Compound, Space group, Functional, Result
Y3CrC3, Cmcm, r2SCAN, Y 4d PDOS per atom integrated over occupied states 1.9; Cr 3d PDOS per atom integrated over occupied states 5.0; EF-referenced center of mass of the occupied Cr 3d partial DOS -2.48 eV; C 2p PDOS per atom integrated over occupied states 3.3; EF-referenced center of mass of the occupied C 2p partial DOS -2.50 eV
V3Ir2Pt, No. 74, r2SCAN, V 3d PDOS per atom integrated over occupied states 3.9; EF-referenced center of mass of the occupied V 3d partial DOS -2.07 eV; Ir 5d PDOS per atom integrated over occupied states 7.9; EF-referenced center of mass of the occupied Ir 5d partial DOS -3.55 eV; Pt 5d PDOS per atom integrated over occupied states 8.8; EF-referenced center of mass of the occupied Pt 5d partial DOS -4.30 eV
Ti2CrIn, No. 123, r2SCAN, In 5p PDOS per atom integrated over occupied states 2.5; EF-referenced center of mass of the occupied In 5p partial DOS -2.94 eV
Eu2ScSbO6, No. 225, r2SCAN, "Eu 5d PDOS per atom integrated over occupied states 0.7; europium 5d band centre (filled states only, valence band top at zero) -5.98 eV; Eu 4f PDOS per atom integrated over occupied states 7.0; europium 4f band centre (filled states only, valence band top at zero) -0.12 eV; Sc 3d PDOS per atom integrated over occupied states 1.2; scandium 3d band centre (filled states only, valence band top at zero) -6.59 eV"
Ti2Mn2RhIrAl2, No. 115, r2SCAN, Ti 3d PDOS per atom integrated over occupied states 2.9; EF-referenced center of mass of the occupied Ti 3d partial DOS -2.62 eV; Mn 3d PDOS per atom integrated over occupied states 5.9; EF-referenced center of mass of the occupied Mn 3d partial DOS -2.29 eV; Rh 4d PDOS per atom integrated over occupied states 8.4; EF-referenced center of mass of the occupied Rh 4d partial DOS -3.45 eV
InAsSe3, No. 36, r2SCAN+rVV10, "Se 4p PDOS per atom integrated over occupied states 4.4; selenium 4p band centre (filled states only, valence band top at zero) -2.61 eV"
AgSO3, No. 14, r2SCAN, "Ag 4d PDOS per atom integrated over occupied states 10; silver 4d band centre (filled states only, valence band top at zero) -0.96 eV; S 3p PDOS per atom integrated over occupied states 1.8; sulfur 3p band centre (filled states only, valence band top at zero) -7.41 eV; O 2p PDOS per atom integrated over occupied states 4.8; oxygen 2p band centre (filled states only, valence band top at zero) -3.97 eV"
C12H20MnN6O8S2, C2/m, r2SCAN+rVV10, "N 2p PDOS per atom integrated over occupied states 2.7; nitrogen 2p band centre (filled states only, valence band top at zero) -6.49 eV; H 1s PDOS per atom integrated over occupied states 0.5; hydrogen 1s band centre (filled states only, valence band top at zero) -7.57 eV; S 3p PDOS per atom integrated over occupied states 4.3; sulfur 3p band centre (filled states only, valence band top at zero) -2.78 eV"
Y3Fe2Sn4, No. 2, r2SCAN, Y 4d PDOS per atom integrated over occupied states 2.1; EF-referenced center of mass of the occupied Y 4d partial DOS -2.22 eV; Fe 3d PDOS per atom integrated over occupied states 6.7; EF-referenced center of mass of the occupied Fe 3d partial DOS -2.65 eV; Sn 5s PDOS per atom integrated over occupied states 1.4; EF-referenced center of mass of the occupied Sn 5s partial DOS -7.80 eV
La3PuO6, No. 148, r2SCAN+U, "Pu 5f PDOS per atom integrated over occupied states 5.2; plutonium 5f band centre (filled states only, valence band top at zero) -0.90 eV; O 2p PDOS per atom integrated over occupied states 4.8; oxygen 2p band centre (filled states only, valence band top at zero) -4.19 eV"
Ba2In4Ga3Bi, No. 115, r2SCAN, Bi 6p PDOS per atom integrated over occupied states 3.4; EF-referenced center of mass of the occupied Bi 6p partial DOS -3.34 eV
MgMnP2O7, P-1, r2SCAN+U, "Mn 3d PDOS per atom integrated over occupied states 5.2; manganese 3d band centre (filled states only, valence band top at zero) -2.23 eV; P 3p PDOS per atom integrated over occupied states 1.1; phosphorus 3p band centre (filled states only, valence band top at zero) -6.61 eV; O 2p PDOS per atom integrated over occupied states 5.1; oxygen 2p band centre (filled states only, valence band top at zero) -4.14 eV"
V8Ga2P, No. 12, r2SCAN, V 3d PDOS per atom integrated over occupied states 4.0; EF-referenced center of mass of the occupied V 3d partial DOS -1.55 eV; Ga 4s PDOS per atom integrated over occupied states 1.2; EF-referenced center of mass of the occupied Ga 4s partial DOS -7.31 eV; Ga 4p PDOS per atom integrated over occupied states 2.7; EF-referenced center of mass of the occupied Ga 4p partial DOS -2.94 eV
KAsP2O8, No. 148, r2SCAN, "P 3p PDOS per atom integrated over occupied states 1.1; phosphorus 3p band centre (filled states only, valence band top at zero) -5.26 eV; O 2p PDOS per atom integrated over occupied states 5.0; oxygen 2p band centre (filled states only, valence band top at zero) -2.82 eV"
Cu8Ag, No. 139, r2SCAN, Cu 3d PDOS per atom integrated over occupied states 9.8; EF-referenced center of mass of the occupied Cu 3d partial DOS -2.95 eV; Ag 4d PDOS per atom integrated over occupied states 9.8; EF-referenced center of mass of the occupied Ag 4d partial DOS -5.25 eV
Ag5AuTe4, No. 12, r2SCAN+rVV10, Ag 4d PDOS per atom integrated over occupied states 9.8; EF-referenced center of mass of the occupied Ag 4d partial DOS -4.49 eV; Au 5d PDOS per atom integrated over occupied states 9.7; EF-referenced center of mass of the occupied Au 5d partial DOS -4.30 eV; Te 5s PDOS per atom integrated over occupied states 1.9; EF-referenced center of mass of the occupied Te 5s partial DOS -11.38 eV